Computed values

At the r2SCAN+SOC level, hole carriers in In₂Te₅ (diindium pentatelluride) in C2/m (remark: The undoped crystal's own electrons and holes change the coefficient by 10 μV/K or more up to 10¹⁹ per cm³ at 900 K, and the second set's often at heavier doping and lower temperature too. Those values hang on the gap, and on giving electrons and holes the same relaxation time. r2SCAN usually makes a gap too narrow) shows a thermopower at 300 K for a doping level of 1e+18 cm⁻³ of 532 μV K⁻¹, a thermopower at 300 K for a doping level of 1e+19 cm⁻³ of 337 μV K⁻¹, a thermopower at 300 K for a doping level of 1e+20 cm⁻³ of 164 μV K⁻¹ and a thermopower at 300 K for a doping level of 1e+21 cm⁻³ of 51 μV K⁻¹.

According to HSE06+SOC, conduction electrons in SrSnO₃ (strontium stannate) in R3̄c has a thermopower at 300 K for a doping level of 1e+18 cm⁻³ of -349 μV K⁻¹, a thermopower at 300 K for a doping level of 1e+19 cm⁻³ of -164 μV K⁻¹ and a thermopower at 300 K for a doping level of 1e+20 cm⁻³ of -46 μV K⁻¹.

According to HSE06+SOC, conduction electrons in CuAsS₂ in Pnma has a thermopower at 300 K for a doping level of 1e+18 cm⁻³ of -592 μV K⁻¹, a thermopower at 300 K for a doping level of 1e+19 cm⁻³ of -395 μV K⁻¹, a thermopower at 300 K for a doping level of 1e+20 cm⁻³ of -204 μV K⁻¹ and a thermopower at 300 K for a doping level of 1e+21 cm⁻³ of -32 μV K⁻¹.

At the HSE06+SOC level, conduction electrons in Hg₂Cd₂ZnSe₅ in I4̄m2 shows a thermopower at 300 K for a doping level of 1e+18 cm⁻³ of -172 μV K⁻¹ and a thermopower at 300 K for a doping level of 1e+19 cm⁻³ of -55 μV K⁻¹.

According to HSE06+SOC, conduction electrons in La₂O₂(CN₂) (lanthanum dioxymonocyanamide) in P3̄m1 has a thermopower at 300 K for a doping level of 1e+18 cm⁻³ of -627 μV K⁻¹, a thermopower at 300 K for a doping level of 1e+19 cm⁻³ of -430 μV K⁻¹, a thermopower at 300 K for a doping level of 1e+20 cm⁻³ of -242 μV K⁻¹ and a thermopower at 300 K for a doping level of 1e+21 cm⁻³ of -83 μV K⁻¹.

At the HSE06 hybrid DFT level, holes in RbNdTe2 in R-3m shows a thermopower at 300 K for a doping level of 1e+18 cm⁻³ of 501 μV K⁻¹, a thermopower at 300 K for a doping level of 1e+19 cm⁻³ of 306 μV K⁻¹, a thermopower at 300 K for a doping level of 1e+20 cm⁻³ of 134 μV K⁻¹ and a thermopower at 300 K for a doping level of 1e+21 cm⁻³ of 24 μV K⁻¹.

According to HSE06+SOC, hole carriers in BaYAgTeSe₂ in Cmcm has a thermopower at 300 K for a doping level of 1e+18 cm⁻³ of 423 μV K⁻¹, a thermopower at 300 K for a doping level of 1e+19 cm⁻³ of 233 μV K⁻¹ and a thermopower at 300 K for a doping level of 1e+20 cm⁻³ of 92 μV K⁻¹.

According to r2SCAN+SOC, holes in Ru4Al3B2 in P4/mmm (remark: The undoped crystal's own electrons and holes change the coefficient by 10 μV/K or more up to 10²¹ per cm³ at 300 K, up to 10²¹ at 600 K and up to 10²¹ at 900 K, and the second set's often at heavier doping and lower temperature too. Those values hang on the overlap, and on giving electrons and holes the same relaxation time. r2SCAN can close a real gap. HSE06 gives these bands no gap) has a thermopower at 300 K for a doping level of 1e+18 cm⁻³ of 0 μV K⁻¹, a thermopower at 300 K for a doping level of 1e+19 cm⁻³ of 0 μV K⁻¹, a thermopower at 300 K for a doping level of 1e+20 cm⁻³ of 0 μV K⁻¹ and a thermopower at 300 K for a doping level of 1e+21 cm⁻³ of 0 μV K⁻¹.

At the r2SCAN+SOC level, conduction electrons in Ruddlesden–Popper Ba₃Hf₂S₇ in I4/mmm (remark: The undoped crystal's own electrons and holes change the coefficient by 10 μV/K or more up to 10¹⁸ per cm³ at 900 K, and the second set's often at heavier doping and lower temperature too. Those values hang on the gap, and on giving electrons and holes the same relaxation time. r2SCAN usually makes a gap too narrow. HSE06 gives these bands a gap of 1.49 eV) shows a thermopower at 300 K for a doping level of 1e+18 cm⁻³ of -419 μV K⁻¹, a thermopower at 300 K for a doping level of 1e+19 cm⁻³ of -224 μV K⁻¹ and a thermopower at 300 K for a doping level of 1e+20 cm⁻³ of -78 μV K⁻¹.

According to r2SCAN+SOC, conduction electrons in SrCaSn in Pnma (remark: The undoped crystal's own electrons and holes change the coefficient by 10 μV/K or more up to 10¹⁸ per cm³ at 600 K and up to 10¹⁹ at 900 K, and the second set's often at heavier doping and lower temperature too. Those values hang on the gap, and on giving electrons and holes the same relaxation time. r2SCAN usually makes a gap too narrow. HSE06 gives these bands a gap of 0.64 eV) has a thermopower at 300 K for a doping level of 1e+18 cm⁻³ of -366 μV K⁻¹, a thermopower at 300 K for a doping level of 1e+19 cm⁻³ of -179 μV K⁻¹, a thermopower at 300 K for a doping level of 1e+20 cm⁻³ of -76 μV K⁻¹ and a thermopower at 300 K for a doping level of 1e+21 cm⁻³ of -41 μV K⁻¹.

At the r2SCAN+SOC level, conduction electrons in KLaSi(CN₂)₄ in P2₁2₁2 shows a thermopower at 300 K for a doping level of 1e+18 cm⁻³ of -714 μV K⁻¹, a thermopower at 300 K for a doping level of 1e+19 cm⁻³ of -515 μV K⁻¹, a thermopower at 300 K for a doping level of 1e+20 cm⁻³ of -317 μV K⁻¹ and a thermopower at 300 K for a doping level of 1e+21 cm⁻³ of -121 μV K⁻¹.

At the HSE06+SOC level, hole carriers in Li₃B₇O₁₂ in P1̄ (remark: The holes are so heavy that they may hop rather than move in bands, which the calculation assumes) shows a thermopower at 300 K for a doping level of 1e+18 cm⁻³ of 713 μV K⁻¹, a thermopower at 300 K for a doping level of 1e+19 cm⁻³ of 514 μV K⁻¹, a thermopower at 300 K for a doping level of 1e+20 cm⁻³ of 316 μV K⁻¹ and a thermopower at 300 K for a doping level of 1e+21 cm⁻³ of 112 μV K⁻¹.

At the r2SCAN+SOC level, conduction electrons in Bi₂GeTe₄ in R3̄m (remark: The undoped crystal's own electrons and holes change the coefficient by 10 μV/K or more up to 10¹⁸ per cm³ at 300 K, up to 10¹⁹ at 600 K and up to 10²⁰ at 900 K, and the second set's often at heavier doping and lower temperature too. Those values, of which some even have their sign reversed, hang on the gap, and on giving electrons and holes the same relaxation time. r2SCAN usually makes a gap too narrow. HSE06 gives these bands a gap of 0.07 eV) shows a thermopower at 300 K for a doping level of 1e+19 cm⁻³ of -125 μV K⁻¹ and a thermopower at 300 K for a doping level of 1e+20 cm⁻³ of -48 μV K⁻¹.

According to r2SCAN+SOC, conduction electrons in Y₂MgPtO₆ in P2₁/c has a thermopower at 300 K for a doping level of 1e+18 cm⁻³ of -687 μV K⁻¹, a thermopower at 300 K for a doping level of 1e+19 cm⁻³ of -489 μV K⁻¹, a thermopower at 300 K for a doping level of 1e+20 cm⁻³ of -295 μV K⁻¹ and a thermopower at 300 K for a doping level of 1e+21 cm⁻³ of -123 μV K⁻¹.

At the r2SCAN+SOC level, hole carriers in Al₃O₃(PO₄) in R3m shows a thermopower at 300 K for a doping level of 1e+18 cm⁻³ of 733 μV K⁻¹, a thermopower at 300 K for a doping level of 1e+19 cm⁻³ of 535 μV K⁻¹, a thermopower at 300 K for a doping level of 1e+20 cm⁻³ of 338 μV K⁻¹ and a thermopower at 300 K for a doping level of 1e+21 cm⁻³ of 155 μV K⁻¹.

According to r2SCAN+SOC, electrons in BaNb2O3(PO4)2 in R-3m has a thermopower at 300 K for a doping level of 1e+18 cm⁻³ of -533 μV K⁻¹, a thermopower at 300 K for a doping level of 1e+19 cm⁻³ of -336 μV K⁻¹, a thermopower at 300 K for a doping level of 1e+20 cm⁻³ of -156 μV K⁻¹ and a thermopower at 300 K for a doping level of 1e+21 cm⁻³ of -136 μV K⁻¹.

At the HSE06+SOC level, electrons in Rb2ThF6 in P-62m shows a thermopower at 300 K for a doping level of 1e+18 cm⁻³ of -463 μV K⁻¹, a thermopower at 300 K for a doping level of 1e+19 cm⁻³ of -269 μV K⁻¹, a thermopower at 300 K for a doping level of 1e+20 cm⁻³ of -104 μV K⁻¹ and a thermopower at 300 K for a doping level of 1e+21 cm⁻³ of -17 μV K⁻¹.

At the r2SCAN+SOC level, conduction electrons in La₂Ag₂O₂TeSe in P4mm shows a thermopower at 300 K for a doping level of 1e+18 cm⁻³ of -343 μV K⁻¹, a thermopower at 300 K for a doping level of 1e+19 cm⁻³ of -161 μV K⁻¹ and a thermopower at 300 K for a doping level of 1e+20 cm⁻³ of -47 μV K⁻¹.

According to r2SCAN+SOC, holes in Mg3(BO3)2 in Pnnm has a thermopower at 300 K for a doping level of 1e+18 cm⁻³ of 768 μV K⁻¹, a thermopower at 300 K for a doping level of 1e+19 cm⁻³ of 570 μV K⁻¹, a thermopower at 300 K for a doping level of 1e+20 cm⁻³ of 373 μV K⁻¹ and a thermopower at 300 K for a doping level of 1e+21 cm⁻³ of 191 μV K⁻¹.

At the HSE06+SOC level, conduction electrons in Na₂SnTeO₆ in P2₁/c shows a thermopower at 300 K for a doping level of 1e+18 cm⁻³ of -387 μV K⁻¹, a thermopower at 300 K for a doping level of 1e+19 cm⁻³ of -197 μV K⁻¹ and a thermopower at 300 K for a doping level of 1e+20 cm⁻³ of -61 μV K⁻¹.

At the r2SCAN+SOC level, hole carriers in CaV₂O₆ (calcium metavanadate) in C2/m (remark: The holes are so heavy that they may hop rather than move in bands, which the calculation assumes) shows a thermopower at 300 K for a doping level of 1e+18 cm⁻³ of 773 μV K⁻¹, a thermopower at 300 K for a doping level of 1e+19 cm⁻³ of 575 μV K⁻¹, a thermopower at 300 K for a doping level of 1e+20 cm⁻³ of 380 μV K⁻¹ and a thermopower at 300 K for a doping level of 1e+21 cm⁻³ of 203 μV K⁻¹.

At the r2SCAN+SOC level, holes in MgAl2S4 in R-3m shows a thermopower at 300 K for a doping level of 1e+18 cm⁻³ of 635 μV K⁻¹, a thermopower at 300 K for a doping level of 1e+19 cm⁻³ of 438 μV K⁻¹, a thermopower at 300 K for a doping level of 1e+20 cm⁻³ of 253 μV K⁻¹ and a thermopower at 300 K for a doping level of 1e+21 cm⁻³ of 83 μV K⁻¹.

According to HSE06+SOC, electrons in Rb2SnCl6 in Fm-3m has a thermopower at 300 K for a doping level of 1e+18 cm⁻³ of -396 μV K⁻¹, a thermopower at 300 K for a doping level of 1e+19 cm⁻³ of -206 μV K⁻¹ and a thermopower at 300 K for a doping level of 1e+20 cm⁻³ of -66 μV K⁻¹.

According to HSE06+SOC, hole carriers in SrIr₂P₂ in P3₂21 has a thermopower at 300 K for a doping level of 1e+18 cm⁻³ of 602 μV K⁻¹, a thermopower at 300 K for a doping level of 1e+19 cm⁻³ of 405 μV K⁻¹, a thermopower at 300 K for a doping level of 1e+20 cm⁻³ of 216 μV K⁻¹ and a thermopower at 300 K for a doping level of 1e+21 cm⁻³ of 70 μV K⁻¹.

At the r2SCAN+SOC level, electrons in TiO(SO4) in Pnma shows a thermopower at 300 K for a doping level of 1e+18 cm⁻³ of -693 μV K⁻¹, a thermopower at 300 K for a doping level of 1e+19 cm⁻³ of -494 μV K⁻¹, a thermopower at 300 K for a doping level of 1e+20 cm⁻³ of -297 μV K⁻¹ and a thermopower at 300 K for a doping level of 1e+21 cm⁻³ of -93 μV K⁻¹.

At the r2SCAN+SOC level, electrons in TlPO3 in P21/c shows a thermopower at 300 K for a doping level of 1e+18 cm⁻³ of -498 μV K⁻¹, a thermopower at 300 K for a doping level of 1e+19 cm⁻³ of -302 μV K⁻¹, a thermopower at 300 K for a doping level of 1e+20 cm⁻³ of -126 μV K⁻¹ and a thermopower at 300 K for a doping level of 1e+21 cm⁻³ of -20 μV K⁻¹.

According to r2SCAN+SOC, electrons in TlBa2SbO6 in Fm-3m (remark: The undoped crystal's own electrons and holes change the coefficient by 10 μV/K or more up to 10¹⁹ per cm³ at 600 K and up to 10¹⁹ at 900 K, and the second set's often at heavier doping and lower temperature too. Those values hang on the gap, and on giving electrons and holes the same relaxation time. r2SCAN usually makes a gap too narrow. HSE06 gives these bands a gap of 1.10 eV) has a thermopower at 300 K for a doping level of 1e+18 cm⁻³ of -216 μV K⁻¹, a thermopower at 300 K for a doping level of 1e+19 cm⁻³ of -77 μV K⁻¹ and a thermopower at 300 K for a doping level of 1e+20 cm⁻³ of -22 μV K⁻¹.

According to HSE06+SOC, hole carriers in Na₂PdH₂ in I4/mmm has a thermopower at 300 K for a doping level of 1e+18 cm⁻³ of -31 μV K⁻¹, a thermopower at 300 K for a doping level of 1e+19 cm⁻³ of -31 μV K⁻¹, a thermopower at 300 K for a doping level of 1e+20 cm⁻³ of -27 μV K⁻¹ and a thermopower at 300 K for a doping level of 1e+21 cm⁻³ of 13 μV K⁻¹.

According to r2SCAN+SOC, hole carriers in SiSeS in Ima2 has a thermopower at 300 K for a doping level of 1e+18 cm⁻³ of 641 μV K⁻¹, a thermopower at 300 K for a doping level of 1e+19 cm⁻³ of 443 μV K⁻¹, a thermopower at 300 K for a doping level of 1e+20 cm⁻³ of 253 μV K⁻¹ and a thermopower at 300 K for a doping level of 1e+21 cm⁻³ of 87 μV K⁻¹.

According to r2SCAN+SOC, hole carriers in Li₃YBi₂ in P3̄m1 (remark: The undoped crystal's own electrons and holes change the coefficient by 10 μV/K or more up to 10²⁰ per cm³ at 300 K, up to 10²⁰ at 600 K and up to 10²⁰ at 900 K, and the second set's often at heavier doping and lower temperature too. Those values, of which some even have their sign reversed, hang on the overlap, and on giving electrons and holes the same relaxation time. r2SCAN can close a real gap. HSE06 gives these bands no gap) has a thermopower at 300 K for a doping level of 1e+18 cm⁻³ of -18 μV K⁻¹, a thermopower at 300 K for a doping level of 1e+19 cm⁻³ of -17 μV K⁻¹, a thermopower at 300 K for a doping level of 1e+20 cm⁻³ of -7 μV K⁻¹ and a thermopower at 300 K for a doping level of 1e+21 cm⁻³ of 15 μV K⁻¹.

According to r2SCAN+SOC, electrons in Zn4O3S in I-42m has a thermopower at 300 K for a doping level of 1e+18 cm⁻³ of -278 μV K⁻¹, a thermopower at 300 K for a doping level of 1e+19 cm⁻³ of -111 μV K⁻¹ and a thermopower at 300 K for a doping level of 1e+20 cm⁻³ of -30 μV K⁻¹.

According to HSE06+SOC, holes in LaCuW2O8 in P-1 has a thermopower at 300 K for a doping level of 1e+18 cm⁻³ of 688 μV K⁻¹, a thermopower at 300 K for a doping level of 1e+19 cm⁻³ of 490 μV K⁻¹, a thermopower at 300 K for a doping level of 1e+20 cm⁻³ of 292 μV K⁻¹ and a thermopower at 300 K for a doping level of 1e+21 cm⁻³ of 102 μV K⁻¹.